First-principles data

r2SCAN gives Li₂Al₂Se₃S (C2, monoclinic) an energy of mixing ΔE_mix (reference states: LiAlS₂ and LiAlSe₂, both in space group I4̄2d) of 3.534 meV per atom.
r2SCAN predicts that D022 TiAl₃ (I4/mmm, tetragonal) has a free-carrier plasma frequency of 4.4 eV, a root-mean-square Fermi velocity of 0.54 ×10⁶ m/s, a N(E_F) for both spins of 0.39 per eV per atom, a dimensionless electron–phonon coupling (EPC) strength λ of 0.17, a transport EPC parameter of 0.18 and a median phonon energy weighted by α_tr²F(ω)/ω of 32 meV.